formula  symmetry  case  functional  remark  magnetization M [μB/atom]
Li2NiSnP2O8  P2_1/m, monoclinic  -  r2SCAN+U  -  0.00
CrTi2Ge6  C222, orthorhombic  -  r²SCAN  -  0.00
IrNiCsBr6  P312, trigonal  -  r2SCAN+U+rVV10  -  0.22
CoCaC  P-1, triclinic  -  r²SCAN  -  0.08
Sc2CuKSe4  Cmcm, orthorhombic  -  HSE  -  0.00
CuBO2  I-4m2, tetragonal  -  r2SCAN+U  -  0.00
auerbakhite (MnTl2As2S5)  -  -  r²SCAN  -  0.00
SnGe3S6  P2_1, monoclinic  -  r²SCAN  -  0.00
Ce2RbBr6  C2/c, monoclinic  -  r2SCAN+U  -  0.33
UYTl2S4  P2/m, monoclinic  -  r2SCAN+rVV10  -  0.00
SnHfCo2O6  Ibca, orthorhombic  -  r2SCAN+U+rVV10  -  0.00
La12Co6Al  Im-3  -  r²SCAN  the magnetic order is undecided  0.04
NpSc2Tl2S6  C2/m, monoclinic  -  r2SCAN+rVV10  -  0.00
YBa31O31N  P4mm, tetragonal  -  r2SCAN0  -  0.00
PuBaRbBr6  P-31c, trigonal  -  r2SCAN+U  -  0.56
elpasolite CeKCs2F6  -  -  r2SCAN+U  -  0.10
Ga2V3Ti3  R32, rhombohedral  -  r²SCAN  -  0.00
ScNiSe  Pnma, orthorhombic  -  r2SCAN+rVV10  the magnetic order is undecided  0.07
uranium diantimonide  P4/nmm, tetragonal  +0.5% [110] uniaxial strain  GGA-PBEsol  -  0.00
VMn5O8  C2/m, monoclinic  -  r2SCAN+U  -  0.29
RhGaCa2O6  P2_1/c, monoclinic  -  r²SCAN  -  0.20
CaSr2F6  I4/mmm, tetragonal  -  r²SCAN  -  0.00
Cd3Te2S  Cc, monoclinic  -  r²SCAN  -  0.00
RhNiCa2O6  P2_1/c, monoclinic  -  r2SCAN+U  -  0.00
Si5C4  P-4m2  -  r²SCAN  -  0.00
BiCuCo  F-43m, cubic  -  r2SCAN+rVV10  -  0.56
VB2O4  C2/c, monoclinic  -  r2SCAN+U  -  0.00
La2ZnRhO6  P21/c  -  r²SCAN  -  0.10
Na2HgF4  Fd-3m  -  r2SCAN+rVV10  -  0.00
Sn4PtIr3Sr2  P-4m2, tetragonal  -  r²SCAN  -  0.00
TaNbCrMn  P4mm  -  r²SCAN  -  0.18
VPt2S5Se  P3m1  -  LDA  -  0.11